Computed values

r²SCAN predicts that K8Ag8Bi7AlCl40(010) surface (space group P-1) has a surface energy σ of 0.13 J m⁻².